When calcite-type InBO<sub>3</sub> (space group R-3c, No. 167) is calculated with r2SCAN+rVV10 with independent particles and HSE06's gap, at 589 nm, the refractive-index anisotropy Δn at 589 nm (when below the direct energy gap) is 0.084 and the refractive index at 589 nm (for photon energies below the direct gap) is 1.81.